Simulation summary

crystal  space group  theory  unit-cell volume [Å³]  number of atoms in the cell
Ag7Ni2Sn3  P3m1  DFT (PBEsol)  212.0  12